- MgMnInO4 [P4122]: r2SCAN+U √⟨u²⟩ per Cartesian component for Mg at 0 K 0.050 Å, √⟨u²⟩ per Cartesian component for Mn at 0 K 0.037 Å, √⟨u²⟩ per Cartesian component for In at 0 K 0.034 Å, √⟨u²⟩ per Cartesian component for O at 0 K 0.054 Å